{"formula": "La5Cu2Ag5", "sg": "C2/m", "xc": "DFT-r2SCAN", "interband imaginary permittivity ε″ at 0.5 eV": 96, "interband imaginary permittivity ε″ at 0.75 eV": 57, "interband imaginary permittivity ε″ at 1 eV": 43, "interband imaginary permittivity ε″ at 1.25 eV": 30, "interband imaginary permittivity ε″ at 1.5 eV": 22, "interband imaginary permittivity ε″ at 2 eV": 9.3}